When K2Pb(SO4)2 [R-3m] is calculated with DFT-r2SCAN, the NN S–O separation is 1.47 angstrom, the NN Pb–O separation is 2.63 angstrom and the NN K–O separation is 2.70 angstrom.